Calculated properties

formula  symmetry  case  method  magnetization M [μB/atom]
ScThI₆  P3̄1m  -  r2SCAN+rVV10  0.00
Ti3Co5  Cmmm  +1% uniaxial strain along [001]  DFT (PBEsol)  0.08